Computed values

Y-Rh-Ga compound YRhGa (Pnma) | r2SCAN | CIE L* 76 | CIELAB a* -1 | CIELAB yellow-blue coordinate b* 2 | CIELAB chroma 2
Er2K2B2TeO10 (P21/c) | r2SCAN | modulus of rigidity (G) 54 GPa | E-modulus 141 GPa
lanthanum cobalt aluminum carbide (La2Co2Al2C) (C2/m) | r2SCAN | electric field gradient (EFG) Vzz at carbon nuclei -3.17 ×10²¹ V/m² | C-site field-gradient asymmetry parameter 0.21
Ca2SiB2O7 (P-421m), O vacancy, site 8f at 0.08 0.18 0.81 | DD-RSH-CAM (remark: further charges may be stable) | (+2/0) level relative to the valence band maximum 5.17 eV | (+2/0) level's depth below the conduction band minimum 4.61 eV | (0/−1) level relative to the valence band maximum 7.89 eV | (0/−1) level's depth below the conduction band minimum 1.90 eV | (−1/−2) level relative to the valence band maximum 8.08 eV | (−1/−2) level's depth below the conduction band minimum 1.70 eV
Zr3Si5C8 (P3m1) | MACE-MPA-0 (machine-learned potential) (remark: without LO-TO splitting) | highest optical phonon frequency at Γ 732 cm⁻¹
Cs2KRbPt2C4 (Cm), -2% biaxial strain in the (010) plane | PBEsol | E_strain 12.19 meV/atom | average in-plane stress (tensile positive) -3.808 GPa
Mn (I-43m), dilute-limit Sr incorporation | r2SCAN (remark: it replaces Mn) | enthalpy of dissolution of the solute from its elemental form 2.19 eV | ΔV 28.8 Å³ per solute atom | solute magnetic moment 0.1 μ_B
Ca-Pt-Zn-Al compound Ca2Pt3ZnAl4 (P-4m2) | r2SCAN | modulus of rigidity (G) 26.5 GPa | E-modulus 73.1 GPa | Poisson's coefficient ν 0.38 | mass density 7.43 g cm⁻³ | incompressibility K 99.7 GPa | A^U 0.31